DFT results

At the DFT-r2SCAN level, monoclinic PdCuTe2 (C2/m) shows an absorption of a small sphere in water (400 to 700 nm) of 29 μm²/μm³ and an absorption of a small sphere in water (700 to 1350 nm) of 5.4 μm²/μm³.
At the r2SCAN+rVV10 with HSE06 band edges level, the Ba2BiSbO6(0001)/HfS2(0001) heterojunction shows a valence offset (film less substrate) of 1.53 eV and a conduction offset (film less substrate) of 2.39 eV.
According to DFT-r2SCAN, Ca4Mg3Zn (P4/mmm) has a states at the Fermi level per eV per atom of its element (Ca 3d) of 0.77 and a states at the Fermi level per eV per atom of its element (Zn 3d) of 0.005.
At the DFT-r2SCAN level, AlAm3O5 (I4/mcm) shows a net spin moment (with spin-orbit coupling) of 19.55 μB per formula unit.
According to DFT-r2SCAN, orthorhombic AuTa3N (Cmcm) has an electrons per atom (filled shells, Ta 5d) of 3.8, a band centre from the Fermi level (filled shells, Ta 5d) of -2.90 eV, an electrons per atom (filled shells, Au 5d) of 9.4, a band centre from the Fermi level (filled shells, Au 5d) of -5.69 eV, an electrons per atom (filled shells, N 2p) of 4.0 and a band centre from the Fermi level (filled shells, N 2p) of -6.87 eV.
According to r2SCAN+U+rVV10, monoclinic C6H12CaMnO12 (C2/c) has a Curie Weiss temperature of -0.38 K.
According to DFT-r2SCAN, face-centered tetragonal In has a states at the Fermi level per eV per atom of its element (In 5s) of 0.13 and a states at the Fermi level per eV per atom of its element (In 5p) of 0.27.
At the r2SCAN+rVV10 level, KHg2PdBr8 (P-1) shows a sizes of spin moments (with spin-orbit coupling, Pd) of 0.48 μB.